Computed values

Task: estimate the r²SCAN+rVV10 result for S₄SnZn₂ (I-42m, tetragonal).
Answer: total magnetic moment 0.00 μB/formula unit

Q: What does r2SCAN meta-GGA give for F₈H₂IrNa₂ (C2/m, monoclinic)?
A: The total spin moment is 1.00 μB/formula unit.

Q: What does r2SCAN meta-GGA give for copper(II) oxide (Cccm, orthorhombic)?
A: The total magnetic moment per formula unit is 0.00 μB.

Task: estimate the DFT (PBE) result for Sc4Rh3Ge4 (C2/m).
Answer: total spin moment per formula unit 0.00 μB

Q: What does r2SCAN meta-GGA give for wurtzite-stannite copper cadmium germanium sulfide (Pmn2₁, orthorhombic)?
A: The total magnetic moment is 0.00 μB per formula unit.

Task: estimate the DFT (PBEsol) result for manganese diselenide (Pa-3, cubic) (remark: other calculations of this phase find no net moment).
Answer: net magnetic moment 1.03 μB per formula unit

Q: What does DFT (PBEsol) give for EuGeN2 (P3m1) (remark: another spin order may be lower)?
A: The total spin moment is 6.70 μB per formula unit.

Task: estimate the r²SCAN+D4 result for Se2Cl2 (P21/c).
Answer: total magnetic moment 0.00 μB per formula unit

Task: estimate the DFT (PBE) result for V2GaSn2 (Cmce).
Answer: magnetic moment 0.00 μB per formula unit

Task: estimate the PBEsol+U+D3(BJ)-ATM result for CaPr₂S₃ (P-3m1, trigonal) (remark: another spin order may be lower).
Answer: net magnetic moment 5.68 μB per formula unit

Q: What does r2SCAN meta-GGA give for K₄O₁₂Pu₃Sr (Im-3m, cubic)?
A: The magnetic moment per formula unit is 6.0 μB.

Q: What does HSE06 hybrid DFT give for BaTcO3 (Pm-3m)?
A: The magnetic moment per formula unit is 0.00 μB.

Q: What does DFT (PBE) give for Hf₃Ni₃Sb₄ (I-43d, cubic)?
A: The net magnetic moment per f.u. is 0.00 μ_B.

Q: What does DFT (PBEsol) give for Cr2NiSn3 (Cmmm) (remark: another spin order may be lower)?
A: The magnetic moment is 4.98 μB/formula unit.

Q: What does DFT (PBEsol) give for Fe₂NbZr (P4/mmm, tetragonal) (remark: doubtful; another spin order may be lower)?
A: The net magnetic moment is 1.04 μB/formula unit.

Q: What does r2SCAN meta-GGA give for CuGeO₆Te (C2/c, monoclinic)?
A: The total magnetic moment is 0.00 μB/formula unit.

Task: estimate the rVV10 result for dicalcium cuprate (Immm, orthorhombic) (remark: in its own antiferromagnetic order).
Answer: magnetic moment per formula unit 0.00 μB

Task: estimate the r2SCAN meta-GGA result for O₂Zr₃ (P-3m1, trigonal).
Answer: total magnetic moment 0.00 μB/formula unit

Q: What does r²SCANh give for Al₂SeSi (I-42d, tetragonal)?
A: The M_tot is 0.00 μB per formula unit.

Q: What does DFT (PBEsol) give for BiMn₄Pt₄Sb₃ (P-43m, cubic) (remark: another spin order may be lower)?
A: The magnetic moment is 16.11 μB/formula unit.

Task: estimate the r2SCAN meta-GGA result for Be₆O₈Si (I-42m, tetragonal).
Answer: magnetic moment 0.00 μB per formula unit

Q: What does DFT (PBE) give for antiferroelectric potassium cyanide?
A: The total spin moment is 0.00 μB per formula unit.

Task: estimate the DFT-LDA result for MnFe3 (P2/m) (remark: another spin order may be lower).
Answer: M_tot 6.79 μB per formula unit

Q: What does HSE06 hybrid DFT give for La₂PSi (Cmcm, orthorhombic)?
A: The magnetic moment is 0.00 μB/formula unit.

Task: estimate the DFT (PBEsol) result for BiO₆RbTi₂ (R3, rhombohedral).
Answer: magnetic moment 0.00 μB/formula unit

Q: What does r²SCAN+rVV10 give for F₃O₃PTi (R3, rhombohedral)?
A: The magnetic moment is 0.00 μB per formula unit.

Task: estimate the r²SCAN+U result for KCoScF6 (P312).
Answer: total spin moment 3.00 μB/formula unit

Task: estimate the DFT-LDA result for Ca₃CrN₃ (Cmcm, orthorhombic) (remark: other calculations of this phase find no net moment).
Answer: total magnetic moment 0.75 μB per formula unit

Q: What does r²SCAN+rVV10 give for AlCl₄In (Pnna, orthorhombic)?
A: The magnetic moment per formula unit is 0.00 μB.

Task: estimate the DFT (PBEsol) result for AgAuGa₂Sm (P4/nmm, tetragonal) (remark: another spin order may be lower).
Answer: net magnetic moment 5.88 μB per formula unit

Q: What does HSEsol give for Ag₂AsK (I4₁/amd, tetragonal)?
A: The total spin moment is 0.00 μB/formula unit.

Task: estimate the r²SCAN+rVV10 result for Cs₂F₄Mg (I4/mmm, tetragonal).
Answer: magnetic moment per formula unit 0.00 μB